Calculated properties

HSE06 gives the aluminum oxide (010) surface in C2/c, #15 (11.5 Å thick film) a surface IP of 8.2 eV.
r2SCAN predicts that Mn4V3Nb in Pmmm, #47 has a J_s of 0.18 T and a spin polarization at the Fermi level of 18 %.
HSE06 gives CdPbTe2 in P-4m2, #115 a calculated band gap of 1.1 eV.
r²SCAN+rVV10 gives Tl2Ag2NpSe4 in C2/m a 5f-projected electron count per Np site in the occupied bands of 4.0, a barycentre of the filled part of the Np 5f band referenced to the valence band edge E_v of -0.97 eV, a 4p-projected electron count per Se site in the occupied bands of 4.5 and a barycentre of the filled part of the Se 4p band referenced to the valence band edge E_v of -2.33 eV.
r²SCAN+rVV10 with HSE06 band edges gives hexagonal MoSe2(0001) with an orthorhombic KCuO2(010) overlayer a valence band step from MoSe2 to KCuO2 of -0.128 eV and a conduction band step from MoSe2 to KCuO2 of 1.41 eV.
HSE06 predicts that the Al2Au2Sr (100) surface in P4/nmm, #129 (6.7 Å thick film) (remark: doubtful) has a density of states within about 0.2 eV of the Fermi energy of 0.346 states/eV per atom.
r²SCAN with HSE06 band edges gives a Sr-for-Ag substitution in AlAgGe2O6 in C2/c, #15 (at the chemical potentials of the host's decomposition phases) a formation energy at the VBM for charge state +1 of -0.94 eV and a formation energy at the VBM for charge state -1 of 4.96 eV.
r²SCAN+D3(BJ)-ATM gives ZnN6 in P2_1/c, #14 a cell volume per atom of 14 Å³ per atom.
r2SCAN gives GaIrEr in Pnma, #62 a C_abs/V of a small sphere in water (400–700 nm) of 15 μm²/μm³ and a C_abs/V of a small sphere in water (700–1350 nm) of 5.3 μm²/μm³.
r²SCAN+rVV10 shifted to the HSE06 gap predicts that C18H12ClCu2N4O2 in Ama2, #40 has a refractive index n_a at 589 nm of 2.12, an index of refraction along b at a wavelength of 589 nm of 1.69 and a c-axis refractive index at 589 nm of 2.17.
r2SCAN gives an ErS contact on Si(110) a specific interface energy γ_i of 0.74 J/m2.
LDA predicts that a neutral interstitial H atom in Rb3As2 in C2/c, #15 (supercell size: 30 atoms) has a density of states within about 0.4 eV of the Fermi energy of 0.729 states/eV per atom.
r²SCAN+rVV10 predicts that the Ge5Te4Se (31-2) surface in C2/m, #12 (Ge5Te4Se termination above Ge5Te4Se) has an isotropic surface stress f (tensile positive) of -1.0 N/m.
HSE06 predicts that KCaSb in P4/nmm has a calculated direct gap E_g,dir of 2.323 eV.
r2SCAN gives AlRu2B2 in I4/mmm, #139 a ruthenium electric field gradient (V_zz) of -8.13 ×10²¹ V/m², a (V_xx − V_yy)/V_zz at the Ru site of 0.00, a magnitude of C_Q(Ru) of 90.4 MHz, a highest Ru NQR frequency of 27.1 MHz, an aluminum electric field gradient (V_zz) of 0.47 ×10²¹ V/m² and a (V_xx − V_yy)/V_zz at the Al site of 0.00.
r2SCAN gives SrIn4As2 in C2/m an E_f of -0.4 eV per atom.
r²SCAN + SOC gives electrons in ScSeS in C2/m (remark: The undoped crystal's own electrons and holes change the coefficient by 10 μV/K or more up to 10¹⁹ per cm³ at 600 K and up to 10²⁰ at 900 K, and the second set's often at heavier doping and lower temperature too. Those values hang on the gap, and on giving electrons and holes the same relaxation time. r2SCAN usually makes a gap too narrow. HSE06 gives these bands a gap of 0.89 eV) a peak thermoelectric power factor per relaxation time at 300 K of 7.0 ×10¹⁰ W/(m K² s), a peak thermoelectric power factor per relaxation time at 600 K of 19 ×10¹⁰ W/(m K² s) and a peak thermoelectric power factor per relaxation time at 900 K of 33 ×10¹⁰ W/(m K² s).
r²SCAN+U predicts that WCrO4 in Cmmm, #65 (for T = 600 K) has a cutoff frequency for 50% of the phonon heat transport of 102 cm^-1 and a cutoff frequency for 90% of the phonon heat transport of 278 cm^-1.
MS2 predicts that ZnB12O24H10 in P2_1/c, #14 has a lattice parameter along the a axis of 11.610 Å, a lattice parameter b of 8.595 Å, a c of 8.673 Å and a unit cell parameter beta of 102.24 degrees.
r2SCAN gives CuRu4Nb3 in I4/mmm, #139 a bulk modulus K of 245 GPa.
r2SCAN gives NpPrCs2O6 in Fm-3m, #225 an E_f of -2.8 eV per atom.
r2SCAN predicts that Ag6PtBa12 in R-3, #148 has a mean Bader effective charge Q_B of Ba of 0.99 e, a mean Bader effective charge Q_B of Pt of -1.96 e and a mean Bader effective charge Q_B of Ag of -1.66 e.
r²SCAN with HSE06 band edges gives an interstitial H atom in Ti3GeO8 in C222, #21 (remark: further charges may be stable) an emission FWHM at 300 K for hole capture in charge state 0 of 0.60 eV.
RPA@r²SCAN gives HgAsP in R3m (remark: doubtful: it includes the strain energy of another functional's geometry) an E_f of 0.0 eV per atom.